DFT results

| formula | space group | theory | result |
|---|---|---|---|
| ordered Hf0.25Zr0.75O2 | Pm-3m | r2SCAN meta-GGA | unit cell volume 131.2 Å³; number of atoms in the cell 12 |
| Ba3La4S9 | R3 | DFT (PBEsol) | unit cell volume (hexagonal axes, 48 atoms) 1490 Å³ |
| In4(C4H10S)F12·H2O | P1 | r2SCAN meta-GGA | unit cell volume (34 atoms) 374.0 Å³ |
| GaAlSe3 | C2/m | rev-vdW-DF2 | unit cell volume (20 atoms) 474.2 Å³; volume per atom 23.71 Å³ |